First-principles data

## Ni3PdPt2O9 [P-3]
Meep, on r²SCAN+U with the gap of HSE06 results
transmission of the wire grid at 248 nm: 41 %